{"formula": "orthorhombic InGaN2 (100) [wurtzite (11-20)]/hexagonal ZnO (11-20) junction, fit 2", "xc": "r2SCAN+rVV10", "W_sep [J/m^2]": 3.42, "closest atomic contact across the interface [Å]": 1.93, "interface dipole potential step ΔV [eV]": 0.595}
{"formula": "Pm-3m CsCl(110) on Pnma Sb2Se3(100)", "xc": "r2SCAN+rVV10", "W_sep [J/m^2]": 0.26, "closest atomic contact across the interface [Å]": 3.40, "interface dipole potential step ΔV [eV]": -0.73}
{"formula": "tetragonal Hf2Ge (101)/monoclinic TaAs2 (10-1) junction", "xc": "r2SCAN+rVV10", "W_sep [J/m^2]": 2.71, "closest atomic contact across the interface [Å]": 2.59, "work function difference (Hf2Ge minus TaAs2) [eV]": -1.43}
{"formula": "P63/mmc Zr(0001) on R-3m SrSn2As2(0001)", "xc": "r2SCAN+rVV10", "W_sep [J/m^2]": 1.54, "closest atomic contact across the interface [Å]": 2.73, "work function difference (Zr minus SrSn2As2) [eV]": 0.61}
{"formula": "orthorhombic Mg2SiO4 (100)/monoclinic Ga2O3 (100) junction", "xc": "r2SCAN+rVV10", "W_sep [J/m^2]": 1.19, "closest atomic contact across the interface [Å]": 1.95, "interface dipole potential step ΔV [eV]": -1.62}
{"formula": "Fm-3m Rh(100) on I4/mmm Ba2SnO4(001), fit 2", "xc": "r2SCAN+rVV10", "remark": "this method failed a lab check: work of separation", "W_sep [J/m^2]": 1.11}
{"formula": "fcc Pb (100)/tetragonal ZnF2 (100) junction", "xc": "r2SCAN+rVV10", "remark": "this method failed a lab check: work of separation", "W_sep [J/m^2]": 0.321}
{"formula": "trigonal CaMg2As2 (10-11)/tetragonal AlInP2 (100) [zincblende (110)] junction", "xc": "r2SCAN+rVV10", "W_sep [J/m^2]": 0.58, "closest atomic contact across the interface [Å]": 2.50, "interface dipole potential step ΔV [eV]": -1.32}
{"formula": "Im-3m V(110) on Pnma BaCu2S2(001)", "xc": "r2SCAN+rVV10", "remark": "this method failed a lab check: work of separation", "W_sep [J/m^2]": 3.38}
{"formula": "body-centered tetragonal In (110)/cubic SiGe (110) junction, fit 2", "xc": "r2SCAN+rVV10", "remark": "this method failed a lab check: work of separation", "W_sep [J/m^2]": 1.47}
{"formula": "rhombohedral FeBO3 (0001)/cubic K2Se (111) junction", "xc": "r2SCAN+rVV10", "W_sep [J/m^2]": 0.547, "closest atomic contact across the interface [Å]": 2.60, "interface dipole potential step ΔV [eV]": 2.95}
{"formula": "MgF2 (101)–Ru (0001) interface", "xc": "r2SCAN+rVV10", "remark": "this method failed a lab check: a work of adhesion's change between two substrates", "W_sep [J/m^2]": 0.71, "interfacial work of adhesion (bounded above by 2γ of the metal) [J/m^2]": 0.71, "angle of contact [degrees]": 141}
{"formula": "orthorhombic CsCuO (010)/β-Zr2N2S (0001) junction", "xc": "r2SCAN+rVV10", "W_sep [J/m^2]": 0.33, "closest atomic contact across the interface [Å]": 3.25, "interface dipole potential step ΔV [eV]": -2.30}
{"formula": "Pm-3m Ca3BiN(100) on R-3c Ga2O3(10-11)", "xc": "r2SCAN+rVV10", "W_sep [J/m^2]": 2.09, "closest atomic contact across the interface [Å]": 1.84}
{"formula": "scheelite-type ZrGeO4 (001)/orthorhombic GeAsSe (001) junction", "xc": "r2SCAN+rVV10", "W_sep [J/m^2]": 0.492, "closest atomic contact across the interface [Å]": 2.99, "interface dipole potential step ΔV [eV]": 0.735}
{"formula": "Fd-3m LiZn(110) on Ia-3 Lu2O3(110)", "xc": "r2SCAN+rVV10", "remark": "this method failed a lab check: work of separation", "W_sep [J/m^2]": 1.28}
{"formula": "Pm-3m CsCl(110) on Ia-3 La2O3(110)", "xc": "r2SCAN+rVV10", "W_sep [J/m^2]": 0.763, "closest atomic contact across the interface [Å]": 2.92, "interface dipole potential step ΔV [eV]": 0.327}
{"formula": "cubic TiN (100)/orthorhombic ZnSb (001) junction", "xc": "r2SCAN+rVV10", "remark": "this method failed a lab check: work of separation", "W_sep [J/m^2]": 0.633}
{"formula": "cubic SrPd2 (111)/monoclinic MoO2 (100) junction, fit 3", "xc": "r2SCAN+rVV10", "W_sep [J/m^2]": 1.56, "closest atomic contact across the interface [Å]": 2.45, "work function difference (SrPd2 minus MoO2) [eV]": -1.48}
{"formula": "tetragonal MnAl (001)/tetragonal Y2BiO2 (001) junction", "xc": "r2SCAN+rVV10", "W_sep [J/m^2]": 2.71, "closest atomic contact across the interface [Å]": 2.79}
{"formula": "hexagonal ScB2 (10-11)/rhombohedral Bi4Te3 (10-11) junction", "xc": "r2SCAN+rVV10", "remark": "this method failed a lab check: work of separation", "W_sep [J/m^2]": 1.59}
{"formula": "MAX-phase Ti2AlN (0001)/CsCl-type TbZn (110) junction, fit 3", "xc": "r2SCAN+rVV10", "W_sep [J/m^2]": 3.30, "closest atomic contact across the interface [Å]": 2.61, "work function difference (Ti2AlN minus TbZn) [eV]": 1.18}
{"formula": "trigonal Ti6O (0001)/cubic GaSb (111)A junction", "xc": "r2SCAN+rVV10", "remark": "this method failed a lab check: work of separation", "W_sep [J/m^2]": 2.76}
{"formula": "Ruddlesden-Popper Ba2ZrS4 (001)/rhombohedral CrI3 (0001) junction", "xc": "r2SCAN+rVV10", "W_sep [J/m^2]": 0.300, "closest atomic contact across the interface [Å]": 3.65, "interface dipole potential step ΔV [eV]": -0.444}
{"formula": "body-centered tetragonal In (101)/cubic CoSi2 (111) junction, fit 2", "xc": "r2SCAN+rVV10", "W_sep [J/m^2]": 1.66, "closest atomic contact across the interface [Å]": 2.70, "work function difference (In minus CoSi2) [eV]": -1.23}
{"formula": "tetragonal Co2B (110)/cubic GeTe (111) junction", "xc": "r2SCAN+rVV10", "remark": "this method failed a lab check: work of separation", "W_sep [J/m^2]": 2.50}
{"formula": "cubic Sc2O3 (100)/cubic SrTe (100) junction", "xc": "r2SCAN+rVV10", "W_sep [J/m^2]": 0.988, "closest atomic contact across the interface [Å]": 2.34, "interface dipole potential step ΔV [eV]": -0.900}
{"formula": "WC-terminated W2C (110)–Ag (001) interface", "xc": "r2SCAN+rVV10", "W_sep [J/m^2]": 2.32, "interfacial work of adhesion (bounded above by 2γ of the metal) [J/m^2]": 2.32, "angle of contact [degrees]": 38.0, "interfacial distance [Å]": 1.72}
{"formula": "Fm-3m Co2MnSn(110) on F-43m AlAs(110)", "xc": "r2SCAN+rVV10", "remark": "this method failed a lab check: work of separation", "W_sep [J/m^2]": 1.98}
{"formula": "cubic ZrRu (100)/orthorhombic TiSi (210) junction", "xc": "r2SCAN+rVV10", "W_sep [J/m^2]": 3.95, "closest atomic contact across the interface [Å]": 2.27, "work function difference (ZrRu minus TiSi) [eV]": -0.383}
{"formula": "tetragonal SnO2 (101)/zircon-type ZrSiO4 (110) junction", "xc": "r2SCAN+rVV10", "W_sep [J/m^2]": 2.14, "closest atomic contact across the interface [Å]": 1.63, "interface dipole potential step ΔV [eV]": -0.58}
{"formula": "cubic NaCl (100)/hexagonal CaIn2P2 (10-12) junction", "xc": "r2SCAN+rVV10", "W_sep [J/m^2]": 0.411, "closest atomic contact across the interface [Å]": 2.77, "interface dipole potential step ΔV [eV]": -1.54}